r²SCAN-L run on Sc2TiN3 (space group Cmmm) finished: unit cell volume (24 atoms) = 256.3 Å³, volume per atom = 10.68 Å³
DFT-PBEsol run on wakefieldite-(Nd) (NdVO4) finished: unit cell volume (24 atoms) = 344.2 Å³
r²SCAN+rVV10 run on BaGdCuSe3 (space group Cmcm) finished: unit cell volume = 619.2 Å³, number of atoms in the cell = 24
SevenNet-0 (machine-learned potential) run on SrCa2Ga4 (space group Immm) finished: unit cell volume (14 atoms) = 371.5 Å³
DFT-r2SCAN run on PtAlO2 (space group P6_3/mmc) finished: unit cell volume (8 atoms) = 82.96 Å³
r²SCAN+rVV10 run on NdB4 (space group P4/mbm) finished: unit cell volume = 214.8 Å³, number of formula units Z = 4
DFT-PBEsol run on Al4PAs3 (space group Pmm2) finished: unit cell volume (8 atoms) = 178.2 Å³
DFT-r2SCAN run on PdGaSn (space group F-43m) finished: unit cell volume = 239.2 Å³, number of atoms in the cell = 12
DFT-HSE06 run on PdIn (space group Pm-3m) finished: unit cell volume = 35.04 Å³, number of atoms in the cell = 2
r²SCAN+rVV10 run on Mg2InSbTe2 (space group P3m1) finished: unit cell volume = 204.0 Å³, number of formula units Z = 1, volume per atom = 34.00 Å³
DFT-PBE run on HgZn3S2Se2 (space group P3m1) finished: unit cell volume (8 atoms) = 188.0 Å³, volume per atom = 23.50 Å³
DFT-r2SCAN run on Ba4Sn2SO7 (space group C2/m) finished: unit cell volume (Z = 2) = 511.6 Å³
DFT-r2SCAN run on BaSr2Ca2F10 (space group I4/mmm) finished: unit cell volume (30 atoms) = 471.6 Å³, volume per atom = 15.72 Å³
r²SCAN+U run on FePtInO5 (space group R3m) finished: unit cell volume (hexagonal axes) = 284.6 Å³, number of atoms in the cell = 24, volume per atom = 11.86 Å³
PET-OMat-S+D3(BJ) (machine-learned potential) run on Mg4ZnCd3Te8 (space group C2) finished: unit cell volume = 1056 Å³, number of atoms in the cell = 32
rev-vdW-DF2 run on V2O5 (space group P-1) finished: unit cell volume (Z = 2) = 183.7 Å³, volume per atom = 13.12 Å³
r²SCAN+rVV10 run on Zr6CuAuAl4 (space group I4/mmm) finished: unit cell volume (Z = 2) = 448.9 Å³
DFT-HSE06 run on Nd2Pt2O7 (space group Fd-3m) finished: unit cell volume = 1118 Å³, number of atoms in the cell = 88
BEEF-vdW run on ScZrGe (space group P4/nmm) finished: unit cell volume = 126.3 Å³, number of formula units Z = 2
r²SCAN+rVV10 run on KTl3(CO3)Cl2 (space group Pm) finished: unit cell volume (Z = 1) = 219.5 Å³
DFT-r2SCAN run on Ta16W11Os5 (space group Im-3m) finished: unit cell volume (Z = 4) = 2111 Å³
DFT-PBE run on Sc3Ti2GeSi2 (space group Cmcm) finished: unit cell volume = 573.8 Å³, number of atoms in the cell = 32
DFT-r2SCAN run on Tl2Zr4N3 (space group R-3m) finished: unit cell volume (hexagonal axes) = 437.9 Å³, number of formula units Z = 3
PET-OMat-S (machine-learned potential) run on Pb3Si5C4Ge4 (space group Pm) finished: unit cell volume (Z = 1) = 289.9 Å³, volume per atom = 18.12 Å³
SCAN+rVV10 run on Zr3Ti6CN2 (space group C2/m) finished: unit cell volume (24 atoms) = 366.2 Å³
DFT-HSE06 run on Ca2SrHf2O7 (space group I4/mmm) finished: unit cell volume (24 atoms) = 338.3 Å³
DFT-PBEsol run on W2N (space group I41/amd) finished: unit cell volume (12 atoms) = 142.9 Å³, volume per atom = 11.91 Å³
PBE+D3(BJ) run on CuSnO2 (space group P4mm) finished: unit cell volume (4 atoms) = 60.21 Å³
Stillinger-Weber (force field) run on Hg8Zn4Se6TeS5 (space group Cm) finished: unit cell volume (Z = 2) = 1215 Å³
DFT-HSE06 run on MgCdSnGeP4 (space group I-4) finished: unit cell volume (16 atoms) = 379.2 Å³
DFT (LDA) run on BiVN2F2 (space group Cmmm) finished: unit cell volume = 158.3 Å³, number of atoms in the cell = 12
DFT (LDA) run on PtNiSi2 (space group Pmc2_1) finished: unit cell volume (8 atoms) = 104.4 Å³